isotropic Eliashberg theory in PBEsol run on Hf6CoBi2 (P-62m) finished: superconducting transition temperature from isotropic Eliashberg theory = 0.4 K
isotropic Eliashberg theory in PBEsol run on CaAlSiH (P4/nmm) finished: superconducting transition temperature from isotropic Eliashberg theory = 0.0 K
isotropic Eliashberg theory in PBEsol run on Li₈Sb₃ (Immm) finished: superconducting transition temperature from isotropic Eliashberg theory = 0.0 K
isotropic Eliashberg theory in PBEsol run on TiMo2B4 (Immm) finished: superconducting transition temperature from isotropic Eliashberg theory = 0.8 K
isotropic Eliashberg theory in r2SCAN run on LaY₂B₆C₃ (R3̄m) finished: superconducting transition temperature from isotropic Eliashberg theory = 2.0 K
isotropic Eliashberg theory in PBEsol run on Sc₂GeB₂ (P6̄m2) finished: superconducting transition temperature from isotropic Eliashberg theory = 4.1 K
isotropic Eliashberg theory in PBEsol run on TaHgPbBi (P4/nmm) finished: superconducting transition temperature from isotropic Eliashberg theory = 3.5 K
isotropic Eliashberg theory in PBEsol run on NbMoN (P4/nmm) finished: superconducting transition temperature from isotropic Eliashberg theory = 0.7 K
isotropic Eliashberg theory in PBEsol run on SbSeS (R3m) finished: superconducting transition temperature from isotropic Eliashberg theory = 8.4 K
isotropic Eliashberg theory in PBEsol run on Mo2TcB2 (P4/mbm) finished: superconducting transition temperature from isotropic Eliashberg theory = 13.6 K
isotropic Eliashberg theory in PBEsol run on PtSbTe (P213) finished: superconducting transition temperature from isotropic Eliashberg theory = 1.0 K
isotropic Eliashberg theory in PBEsol run on TlSe (Fm-3m) finished: superconducting transition temperature from isotropic Eliashberg theory = 5.9 K
isotropic Eliashberg theory in PBEsol run on Rh₄Cd₃Sn (Im3̄m) finished: superconducting transition temperature from isotropic Eliashberg theory = 0.0 K
isotropic Eliashberg theory in PBEsol run on PtBi2 (P-3m1) finished: superconducting transition temperature from isotropic Eliashberg theory = 3.7 K [expt.: PtBi2 (phase not stated): superconducting temperature = 0.155 K]
isotropic Eliashberg theory in PBEsol run on ScZrN2 (R-3m) finished: superconducting transition temperature from isotropic Eliashberg theory = 2.0 K